DFT results

When SnGeSeTe [Pmc21] is calculated with rev-vdW-DF2, the unit cell volume (8 atoms) is 224.8 Å³.
We ran DFT-r2SCAN on MgZnSi2As4 [I-4] and found that its unit cell volume is 359.2 Å³ and its number of atoms in the cell is 16.
When KGaH4 [Pnma] is calculated with DFT-r2SCAN, the unit cell volume is 355.7 Å³ and the number of atoms in the cell is 24.
We ran DFT-r2SCAN on NaNbS2 [P63/mmc] and found that its unit cell volume is 143.0 Å³, its number of formula units Z is 2 and its volume per atom is 17.88 Å³.
When MgYPdAu [F-43m] is calculated with LAK, the unit cell volume (Z = 4) is 331.6 Å³.
When Y4CoRhPd [P2/m] is calculated with HSEsol+SOC, the unit cell volume (Z = 2) is 302.0 Å³ and the volume per atom is 21.57 Å³.
We ran DFT-r2SCAN on L21 Ni2MnGa and found that its unit cell volume is 192.0 Å³ and its number of formula units Z is 4.
We ran PET-OMat-S (machine-learned potential) on CsLi3S2 [P-3m1] and found that its unit cell volume is 201.7 Å³ and its number of formula units Z is 1.
When SnSe2 [R-3m] is calculated with rVV10, the unit cell volume (hexagonal axes, Z = 3) is 248.4 Å³.
We ran GFN1-xTB (tight binding) on InAl4BAs6 [P3m1] and found that its unit cell volume is 251.7 Å³ and its number of formula units Z is 1.
We ran r2SCAN+U on MoP2O7 [P21/c] and found that its unit cell volume is 553.6 Å³ and its number of atoms in the cell is 40.
We ran DFT-r2SCAN on Ca8N2Sb2TeSe [Amm2] and found that its unit cell volume (28 atoms) is 711.8 Å³ and its volume per atom is 25.42 Å³.
We ran r2SCAN+U on RbBa2VF8 [P2/m] and found that its unit cell volume is 212.0 Å³ and its number of atoms in the cell is 12.
We ran r2SCAN+rVV10 on K2CrSb2S6 [C2/m] and found that its unit cell volume (22 atoms) is 547.8 Å³.
When TaNb3P4 [C2/m] is calculated with DFT-PBEsol, the unit cell volume is 254.6 Å³ and the number of formula units Z is 2.
We ran DFT-r2SCAN on NaBeBO3 [P63/m] and found that its unit cell volume (Z = 2) is 120.8 Å³.
We ran DFT-PBEsol on Bi2VAsO8 [I-4] and found that its unit cell volume is 302.2 Å³ and its number of formula units Z is 2.
We ran r2SCAN+rVV10 on K2PtAs2 [Cmcm] and found that its unit cell volume (20 atoms) is 588.2 Å³ and its volume per atom is 29.41 Å³.
When CsCaSbCl6 [P312] is calculated with r2SCAN+D3(BJ)-ATM, the unit cell volume is 324.2 Å³, the number of atoms in the cell is 9 and the volume per atom is 36.02 Å³.
We ran DFT-PBEsol on Nb3V3C5N [P4/mmm] and found that its unit cell volume (12 atoms) is 119.6 Å³.
When Ca2Fe2O4BrCl [Cm] is calculated with DFT-r2SCAN, the unit cell volume is 337.4 Å³, the number of atoms in the cell is 20 and the volume per atom is 16.87 Å³.
When Sc6GaAlN8 [P3m1] is calculated with DFT-PBEsol, the unit cell volume is 200.6 Å³ and the number of formula units Z is 1.
We ran DFT-r2SCAN on HfNbCu2Si4 [P4mm] and found that its unit cell volume is 116.0 Å³ and its number of formula units Z is 1.
We ran DFT-r2SCAN on CrRh3O6 [R-3] and found that its unit cell volume (hexagonal axes) is 621.6 Å³ and its number of formula units Z is 6.